NaCl-type MgSe
functional: GGA-PBEsol
unit cell volume: 161.7 Å³
number of formula units Z: 4

Lu3Ta2N5 (space group #166)
functional: r²SCAN
cell volume V (hexagonal axes, 30 atoms): 355.2 Å³
volume per atom: 11.84 Å³